First-principles data

Q: What does PET-MAD-S 1.6 (machine-learned potential) give for tetragonal Ba₃NiO₄ (space group I4/mmm)?
A: The bulk elastic modulus is 90 GPa.

Q: What does r²SCAN give for Ca6MgAg2 (space group Immm)?
A: The bulk elastic modulus is 26 GPa.

Q: What does r²SCAN give for MgAgAuAl (space group F-43m)?
A: The bulk elastic modulus is 105 GPa.

Task: estimate the r²SCAN result for Zr4NiPt (space group I422).
Answer: bulk elastic modulus 136 GPa